Simulation summary

Within GGA-PBEsol, Au2Pt10Zr3 (P3m1) is found to have a volume of the unit cell (Z = 4) of 963.0 Å³.

Within SevenNet-l3i5 (machine-learned potential), Cu2GeMnS2Te2 (C2) is found to have a volume of the unit cell of 374.8 Å³, a number of formula units Z of 2 and a volume per atom of 23.43 Å³.

Al4Bi4GaInP2 (Cm) was studied in HSE, where its volume of the unit cell equals 684.4 Å³ and its number of formula units Z equals 2.

Al5As6In2Sb (R3m) was studied in PET-MAD-S 1.6 (machine-learned potential), where its volume of the unit cell (hexagonal axes) equals 1058 Å³ and its number of atoms in the cell equals 42.

Within r²SCAN, SSeSnSr (P4/mmm) is found to have a volume of the unit cell of 111.0 Å³ and a number of formula units Z of 1.

Within GGA-PBEsol, potassium hexafluorogermanate (P-3m1) is found to have a volume of the unit cell (Z = 1) of 127.2 Å³.

Within GGA-PBE, CuRuTa2 (I4/mmm) is found to have a volume of the unit cell of 124.4 Å³, a number of atoms in the cell of 8 and a volume per atom of 15.55 Å³.

Mg3N4Tc (P2/c) was studied in r²SCAN, where its volume of the unit cell (Z = 2) equals 161.0 Å³.

Within r²SCAN+rVV10, Br6CdLaNa (P-31c) is found to have a volume of the unit cell (18 atoms) of 580.1 Å³.

Within r²SCAN, Co5Si3 (P63/mcm) is found to have a volume of the unit cell of 174.9 Å³ and a number of atoms in the cell of 16.

Within PET-OMATPES (a learned potential that was trained on r²SCAN), at its own relaxed structure and not DFT's, Al3F14Na5 (P4/mnc) is found to have a volume of the unit cell of 495.9 Å³, a number of formula units Z of 2 and a volume per atom of 11.27 Å³.

Within r²SCAN, BaPbNbVO6 (F-43m) is found to have a volume of the unit cell of 518.4 Å³ and a number of atoms in the cell of 40.